First-principles data

## C26H36N2O6P2 in P-1
r2SCAN+rVV10 results
theoretical band gap: 4.56 eV

## Be2SeS in P-42c
r²SCAN results
density: 3.39 g/cm³
energy above competing phases: 13 meV/atom
cohesive energy: 4.33 eV/atom

## Hf₂Mn₃Ge in P6₃/mmc
r²SCAN results
mean Bader charge (Hf): 1.17 e
mean Bader charge (Mn): -0.37 e
mean Bader charge (Ge): -1.23 e

## NbGeSb in P4/nmm, (001) surface
r²SCAN results
surface energy: 0.94 J/m2

## amorphous La2Hf2O7
r2SCAN+rVV10 results
remark: a learned potential made the glass; this method failed its lab check; its conductivities tend to be low
Allen-Feldman thermal conductivity at 300 K: 0.761 W/(m K)
thermal diffusivity at 300 K: 0.332 mm²/s

## MoMn₂PtN in P4/mmm
r²SCAN results
mean Bader basin volume (Mo): 13.4 Å³
mean Bader basin volume (Mn): 10.1 Å³
mean Bader basin volume (Pt): 22.0 Å³
mean Bader basin volume (N): 9.0 Å³

## Ba2ZnS3 in Pnma
r2SCAN+rVV10 results
elastic constant (C11): 70.8 GPa
elastic constant (C12): 36.2 GPa
elastic constant (C13): 32.2 GPa
elastic constant (C22): 87.0 GPa
elastic constant (C23): 26.9 GPa
elastic constant (C33): 89.9 GPa

## Ca₃Pt₂Ge₂ in Pbcm
r²SCAN results
states at the Fermi level per eV per atom of its element (Ca 3d): 0.25
states at the Fermi level per eV per atom of its element (Pt 5d): 0.24
states at the Fermi level per eV per atom of its element (Ge 4s): 0.028
states at the Fermi level per eV per atom of its element (Ge 4p): 0.45

## La₂Rh₄ZnGa₃ in P4̄m2
r²SCAN results
plasma frequency: 3.37 eV
rms Fermi velocity: 4.34 ×10⁵ m/s
resistivity times mean free path: 19.8 ×10⁻¹⁶ Ω m²
lowest plasma frequency: 2.63 eV
highest plasma frequency: 3.69 eV
resistivity times mean free path along best axis: 16.6 ×10⁻¹⁶ Ω m²

## cubic double perovskite Ba₂ScTaO₆, neodymium substitutional on scandium (NdSc), in the growth that favours it most
r2SCAN with HSE06 band edges results
formation energy with Fermi level in mid gap: 0.93 eV

## amorphous Ge₀.₇₉Bi₀.₂₁O₁.₈₉₅
r2SCAN+rVV10 results
remark: a learned potential made the glass
electronic dielectric constant: 3.19
static dielectric constant: 8.74

## LiGdCu₂P₂ in P3̄m1
r²SCAN results
net moment: 1.17 μB/atom

## YFClI in R3m
rVV10 results
energy of formation: -2.86 eV/atom

## NdCoSb₂ in P4/nmm
r²SCAN results
electrons per atom (filled shells, Sb 5p): 3.5
band centre from the Fermi level (filled shells, Sb 5p): -3.20 eV

## CeHf₇O₁₆ in P1̄, n-type carriers
HSE results
remark: The electrons are so heavy that they may hop rather than move in bands, which the calculation assumes
Seebeck coefficient at 900 K (doping 1e+18 per cm³): -852 μV/K
Seebeck coefficient at 900 K (doping 1e+19 per cm³): -653 μV/K
Seebeck coefficient at 900 K (doping 1e+20 per cm³): -455 μV/K
Seebeck coefficient at 900 K (doping 1e+21 per cm³): -256 μV/K

## La₂CoCuN in P4/mmm
r²SCAN results
energy of formation: -0.57 eV/atom